Computed values

Calculations on ZnHg<sub>3</sub>Se<sub>4</sub> [No. 121] with r2SCAN+rVV10 yield a Pugh ratio (K/G) of 3.57, a speed of longitudinal sound waves of 3.18 km s⁻¹, a transverse sound velocity of 1.44 km s⁻¹, an average sound speed v<sub>avg</sub> of 1.62 km s⁻¹, a Debye temperature θ<sub>D</sub> of 161 K and a glass limit of κ<sub>lat</sub> of 0.37 W m⁻¹ K⁻¹.
With r2SCAN, we obtain for Zn<sub>3</sub>AuY [No. 63] (remark: metallic, and in good metals electrons carry most of the heat) a Pugh ratio (K/G) of 5.63, a speed of longitudinal sound waves of 3.67 km s⁻¹, a transverse sound velocity of 1.39 km s⁻¹, an average sound speed v<sub>avg</sub> of 1.58 km s⁻¹, a Debye temperature θ<sub>D</sub> of 178 K and a glass limit of κ<sub>lat</sub> of 0.51 W m⁻¹ K⁻¹.
With r2SCAN, we obtain for Bi<sub>2</sub>AgPd<sub>8</sub> [No. 71] (remark: metallic, and in good metals electrons carry most of the heat) a Pugh ratio (K/G) of 3.85, a speed of longitudinal sound waves of 3.94 km s⁻¹, a transverse sound velocity of 1.73 km s⁻¹, an average sound speed v<sub>avg</sub> of 1.96 km s⁻¹, a Debye temperature θ<sub>D</sub> of 224 K and a glass limit of κ<sub>lat</sub> of 0.61 W m⁻¹ K⁻¹.
Calculations on TlFeO3 [Pnma] with r2SCAN+U yield a Pugh ratio (K/G) of 2.51, a speed of longitudinal sound waves of 5.58 km s⁻¹, a transverse sound velocity of 2.85 km s⁻¹, an average sound speed v<sub>avg</sub> of 3.19 km s⁻¹, a Debye temperature θ<sub>D</sub> of 421 K and a glass limit of κ<sub>lat</sub> of 1.2 W m⁻¹ K⁻¹.
With r2SCAN, we obtain for In<sub>3</sub>Fe<sub>2</sub>Y<sub>12</sub> [No. 139] (remark: metallic, and in good metals electrons carry most of the heat) a Pugh ratio (K/G) of 1.55, a speed of longitudinal sound waves of 4.20 km s⁻¹, a transverse sound velocity of 2.47 km s⁻¹, an average sound speed v<sub>avg</sub> of 2.74 km s⁻¹, a Debye temperature θ<sub>D</sub> of 268 K and a glass limit of κ<sub>lat</sub> of 0.55 W m⁻¹ K⁻¹.
With r2SCAN, we obtain for Au<sub>2</sub>AgIrBa<sub>6</sub> [No. 146] (remark: metallic, and in good metals electrons carry most of the heat) a Pugh ratio (K/G) of 2.27, a speed of longitudinal sound waves of 2.31 km s⁻¹, a transverse sound velocity of 1.22 km s⁻¹, an average sound speed v<sub>avg</sub> of 1.36 km s⁻¹, a Debye temperature θ<sub>D</sub> of 116 K and a glass limit of κ<sub>lat</sub> of 0.22 W m⁻¹ K⁻¹.
Calculations on Zr<sub>3</sub>NiS<sub>6</sub> [No. 148] with r2SCAN (remark: metallic, and in good metals electrons carry most of the heat) yield a Pugh ratio (K/G) of 1.77, a speed of longitudinal sound waves of 5.22 km s⁻¹, a transverse sound velocity of 2.96 km s⁻¹, an average sound speed v<sub>avg</sub> of 3.29 km s⁻¹, a Debye temperature θ<sub>D</sub> of 363 K and a glass limit of κ<sub>lat</sub> of 0.85 W m⁻¹ K⁻¹.
With r2SCAN, we obtain for Cd<sub>2</sub>B<sub>2</sub>O<sub>5</sub> [No. 2] a Pugh ratio (K/G) of 3.34, a speed of longitudinal sound waves of 5.48 km s⁻¹, a transverse sound velocity of 2.53 km s⁻¹, an average sound speed v<sub>avg</sub> of 2.85 km s⁻¹, a Debye temperature θ<sub>D</sub> of 374 K and a glass limit of κ<sub>lat</sub> of 1.1 W m⁻¹ K⁻¹.
Calculations on HgSn3SbP [P21/m] with r2SCAN+rVV10 (remark: metallic, and in good metals electrons carry most of the heat) yield a Pugh ratio (K/G) of 2.57, a speed of longitudinal sound waves of 2.81 km s⁻¹, a transverse sound velocity of 1.42 km s⁻¹, an average sound speed v<sub>avg</sub> of 1.59 km s⁻¹, a Debye temperature θ<sub>D</sub> of 158 K and a glass limit of κ<sub>lat</sub> of 0.35 W m⁻¹ K⁻¹.
Calculations on KGe3As3 [Pnma] with r2SCAN+rVV10 yield a Pugh ratio (K/G) of 1.24, a speed of longitudinal sound waves of 3.08 km s⁻¹, a transverse sound velocity of 1.92 km s⁻¹, an average sound speed v<sub>avg</sub> of 2.11 km s⁻¹, a Debye temperature θ<sub>D</sub> of 214 K and a glass limit of κ<sub>lat</sub> of 0.45 W m⁻¹ K⁻¹.
Calculations on Zn<sub>5</sub>AgPd<sub>4</sub> [No. 123] with r2SCAN (remark: metallic, and in good metals electrons carry most of the heat) yield a Pugh ratio (K/G) of 3.12, a speed of longitudinal sound waves of 4.52 km s⁻¹, a transverse sound velocity of 2.14 km s⁻¹, an average sound speed v<sub>avg</sub> of 2.41 km s⁻¹, a Debye temperature θ<sub>D</sub> of 296 K and a glass limit of κ<sub>lat</sub> of 0.83 W m⁻¹ K⁻¹.
Calculations on AlMg<sub>30</sub>CuO<sub>32</sub> [No. 123] with r2SCAN yield a Pugh ratio (K/G) of 1.32, a speed of longitudinal sound waves of 9.52 km s⁻¹, a transverse sound velocity of 5.85 km s⁻¹, an average sound speed v<sub>avg</sub> of 6.45 km s⁻¹, a Debye temperature θ<sub>D</sub> of 914 K and a glass limit of κ<sub>lat</sub> of 2.7 W m⁻¹ K⁻¹.
With r2SCAN+U, we obtain for Ba3Fe3TaSi2O14 [P321] a Pugh ratio (K/G) of 2.32, a speed of longitudinal sound waves of 5.32 km s⁻¹, a transverse sound velocity of 2.78 km s⁻¹, an average sound speed v<sub>avg</sub> of 3.11 km s⁻¹, a Debye temperature θ<sub>D</sub> of 380 K and a glass limit of κ<sub>lat</sub> of 1.0 W m⁻¹ K⁻¹.
Calculations on AlPd<sub>6</sub>La [No. 123] with r2SCAN (remark: metallic, and in good metals electrons carry most of the heat) yield a Pugh ratio (K/G) of 3.49, a speed of longitudinal sound waves of 4.36 km s⁻¹, a transverse sound velocity of 1.98 km s⁻¹, an average sound speed v<sub>avg</sub> of 2.24 km s⁻¹, a Debye temperature θ<sub>D</sub> of 261 K and a glass limit of κ<sub>lat</sub> of 0.71 W m⁻¹ K⁻¹.
With r2SCAN, we obtain for Ca2Ni2Ga3 [C2/m] (remark: metallic, and in good metals electrons carry most of the heat) a Pugh ratio (K/G) of 1.76, a speed of longitudinal sound waves of 4.99 km s⁻¹, a transverse sound velocity of 2.84 km s⁻¹, an average sound speed v<sub>avg</sub> of 3.15 km s⁻¹, a Debye temperature θ<sub>D</sub> of 357 K and a glass limit of κ<sub>lat</sub> of 0.86 W m⁻¹ K⁻¹.
With r2SCAN, we obtain for Sr4In3Ga [Pmm2] (remark: metallic, and in good metals electrons carry most of the heat) a Pugh ratio (K/G) of 1.51, a speed of longitudinal sound waves of 3.45 km s⁻¹, a transverse sound velocity of 2.04 km s⁻¹, an average sound speed v<sub>avg</sub> of 2.26 km s⁻¹, a Debye temperature θ<sub>D</sub> of 207 K and a glass limit of κ<sub>lat</sub> of 0.40 W m⁻¹ K⁻¹.
Calculations on ZnHgS<sub>2</sub> [No. 31] with r2SCAN yield a Pugh ratio (K/G) of 2.88, a speed of longitudinal sound waves of 4.00 km s⁻¹, a transverse sound velocity of 1.95 km s⁻¹, an average sound speed v<sub>avg</sub> of 2.19 km s⁻¹, a Debye temperature θ<sub>D</sub> of 231 K and a glass limit of κ<sub>lat</sub> of 0.55 W m⁻¹ K⁻¹.
With r2SCAN, we obtain for LaHfCo6B4 [Pmmm] (remark: metallic, and in good metals electrons carry most of the heat) a Pugh ratio (K/G) of 1.63, a speed of longitudinal sound waves of 6.55 km s⁻¹, a transverse sound velocity of 3.80 km s⁻¹, an average sound speed v<sub>avg</sub> of 4.22 km s⁻¹, a Debye temperature θ<sub>D</sub> of 569 K and a glass limit of κ<sub>lat</sub> of 1.6 W m⁻¹ K⁻¹.
With r2SCAN, we obtain for La2Zn2Al [C2/m] (remark: metallic, and in good metals electrons carry most of the heat) a Pugh ratio (K/G) of 2.21, a speed of longitudinal sound waves of 3.70 km s⁻¹, a transverse sound velocity of 1.97 km s⁻¹, an average sound speed v<sub>avg</sub> of 2.20 km s⁻¹, a Debye temperature θ<sub>D</sub> of 224 K and a glass limit of κ<sub>lat</sub> of 0.50 W m⁻¹ K⁻¹.
With r2SCAN, we obtain for BaMg6Si2 [P4/mmm] (remark: metallic, and in good metals electrons carry most of the heat) a Pugh ratio (K/G) of 1.30, a speed of longitudinal sound waves of 5.92 km s⁻¹, a transverse sound velocity of 3.65 km s⁻¹, an average sound speed v<sub>avg</sub> of 4.02 km s⁻¹, a Debye temperature θ<sub>D</sub> of 418 K and a glass limit of κ<sub>lat</sub> of 0.90 W m⁻¹ K⁻¹.
With r2SCAN, we obtain for HfSrO<sub>3</sub> [No. 62] a Pugh ratio (K/G) of 1.73, a speed of longitudinal sound waves of 6.22 km s⁻¹, a transverse sound velocity of 3.56 km s⁻¹, an average sound speed v<sub>avg</sub> of 3.95 km s⁻¹, a Debye temperature θ<sub>D</sub> of 492 K and a glass limit of κ<sub>lat</sub> of 1.3 W m⁻¹ K⁻¹. As measured, HfSrO3 (Pnma) has a longitudinal speed of sound of 6118 m/s (orthorhombic perovskite, ceramic, 298 K, 91% dense, ultrasonic pulse-echo), a transverse speed of sound of 3531 m/s (orthorhombic perovskite, ceramic, 298 K, 91% dense, ultrasonic pulse-echo) and a Debye temperature of 490 K (orthorhombic perovskite, ceramic, from elastic constants, 91% dense, ultrasonic pulse-echo).
With r2SCAN+rVV10, we obtain for SnHgAg<sub>2</sub>Te<sub>2</sub>S<sub>2</sub> [No. 5] a Pugh ratio (K/G) of 3.36, a speed of longitudinal sound waves of 3.10 km s⁻¹, a transverse sound velocity of 1.43 km s⁻¹, an average sound speed v<sub>avg</sub> of 1.61 km s⁻¹, a Debye temperature θ<sub>D</sub> of 158 K and a glass limit of κ<sub>lat</sub> of 0.36 W m⁻¹ K⁻¹.
With r2SCAN, we obtain for Pt<sub>4</sub>Ni<sub>7</sub> [No. 2] (remark: metallic, and in good metals electrons carry most of the heat) a Pugh ratio (K/G) of 2.43, a speed of longitudinal sound waves of 4.80 km s⁻¹, a transverse sound velocity of 2.47 km s⁻¹, an average sound speed v<sub>avg</sub> of 2.77 km s⁻¹, a Debye temperature θ<sub>D</sub> of 355 K and a glass limit of κ<sub>lat</sub> of 1.0 W m⁻¹ K⁻¹.
Calculations on Ga<sub>3</sub>RhSr [No. 194] with r2SCAN (remark: metallic, and in good metals electrons carry most of the heat) yield a Pugh ratio (K/G) of 2.13, a speed of longitudinal sound waves of 4.29 km s⁻¹, a transverse sound velocity of 2.30 km s⁻¹, an average sound speed v<sub>avg</sub> of 2.57 km s⁻¹, a Debye temperature θ<sub>D</sub> of 282 K and a glass limit of κ<sub>lat</sub> of 0.67 W m⁻¹ K⁻¹.
With r2SCAN, we obtain for Ca<sub>2</sub>SF<sub>2</sub> [No. 164] a Pugh ratio (K/G) of 1.70, a speed of longitudinal sound waves of 6.71 km s⁻¹, a transverse sound velocity of 3.86 km s⁻¹, an average sound speed v<sub>avg</sub> of 4.28 km s⁻¹, a Debye temperature θ<sub>D</sub> of 493 K and a glass limit of κ<sub>lat</sub> of 1.2 W m⁻¹ K⁻¹.
Calculations on Bi<sub>3</sub>As [No. 160] with r2SCAN+rVV10 (remark: metallic, and in good metals electrons carry most of the heat) yield a Pugh ratio (K/G) of 2.19, a speed of longitudinal sound waves of 2.61 km s⁻¹, a transverse sound velocity of 1.39 km s⁻¹, an average sound speed v<sub>avg</sub> of 1.55 km s⁻¹, a Debye temperature θ<sub>D</sub> of 146 K and a glass limit of κ<sub>lat</sub> of 0.30 W m⁻¹ K⁻¹.
Calculations on ZnPt12O16 [Fm-3] with r2SCAN (remark: metallic, and in good metals electrons carry most of the heat) yield a Pugh ratio (K/G) of 3.54, a speed of longitudinal sound waves of 5.11 km s⁻¹, a transverse sound velocity of 2.32 km s⁻¹, an average sound speed v<sub>avg</sub> of 2.61 km s⁻¹, a Debye temperature θ<sub>D</sub> of 337 K and a glass limit of κ<sub>lat</sub> of 1.0 W m⁻¹ K⁻¹.
With r2SCAN, we obtain for Na2Mg2RuH8 [Pbam] a Pugh ratio (K/G) of 1.41, a speed of longitudinal sound waves of 5.87 km s⁻¹, a transverse sound velocity of 3.54 km s⁻¹, an average sound speed v<sub>avg</sub> of 3.92 km s⁻¹, a Debye temperature θ<sub>D</sub> of 534 K and a glass limit of κ<sub>lat</sub> of 1.5 W m⁻¹ K⁻¹.
Calculations on AlBa<sub>2</sub>LiS<sub>4</sub> [No. 11] with r2SCAN+rVV10 yield a Pugh ratio (K/G) of 1.95, a speed of longitudinal sound waves of 4.68 km s⁻¹, a transverse sound velocity of 2.58 km s⁻¹, an average sound speed v<sub>avg</sub> of 2.88 km s⁻¹, a Debye temperature θ<sub>D</sub> of 295 K and a glass limit of κ<sub>lat</sub> of 0.65 W m⁻¹ K⁻¹.
With r2SCAN, we obtain for Pd<sub>4</sub>Th<sub>3</sub> [No. 148] (remark: metallic, and in good metals electrons carry most of the heat) a Pugh ratio (K/G) of 5.59, a speed of longitudinal sound waves of 3.41 km s⁻¹, a transverse sound velocity of 1.30 km s⁻¹, an average sound speed v<sub>avg</sub> of 1.47 km s⁻¹, a Debye temperature θ<sub>D</sub> of 155 K and a glass limit of κ<sub>lat</sub> of 0.42 W m⁻¹ K⁻¹.
With r2SCAN+rVV10, we obtain for MgYSb [No. 139] (remark: metallic, and in good metals electrons carry most of the heat) a Pugh ratio (K/G) of 1.70, a speed of longitudinal sound waves of 4.78 km s⁻¹, a transverse sound velocity of 2.75 km s⁻¹, an average sound speed v<sub>avg</sub> of 3.05 km s⁻¹, a Debye temperature θ<sub>D</sub> of 311 K and a glass limit of κ<sub>lat</sub> of 0.67 W m⁻¹ K⁻¹.
Calculations on Sn<sub>5</sub>Fe<sub>2</sub>Hf<sub>4</sub> [No. 10] with r2SCAN (remark: metallic, and in good metals electrons carry most of the heat) yield a Pugh ratio (K/G) of 2.19, a speed of longitudinal sound waves of 3.91 km s⁻¹, a transverse sound velocity of 2.08 km s⁻¹, an average sound speed v<sub>avg</sub> of 2.33 km s⁻¹, a Debye temperature θ<sub>D</sub> of 254 K and a glass limit of κ<sub>lat</sub> of 0.60 W m⁻¹ K⁻¹.